* InP$_5$ in Pmc2$_1$, No. 26, holes: HSE06 with spin–orbit coupling Seebeck coefficient at 900 K (doping 1e+18 per cm³) 424 μV/K, Seebeck coefficient at 900 K (doping 1e+19 per cm³) 475 μV/K, Seebeck coefficient at 900 K (doping 1e+20 per cm³) 286 μV/K, Seebeck coefficient at 900 K (doping 1e+21 per cm³) 118 μV/K
* Mg$_6$Rh$_2$Pd in P-3m1, No. 164: r2SCAN meta-GGA shear modulus 41.9 GPa, Young's modulus 108 GPa, Poisson ratio 0.28, density 5.05 g/cm³, hydrostatic bulk modulus 82.3 GPa, universal anisotropy index 0.90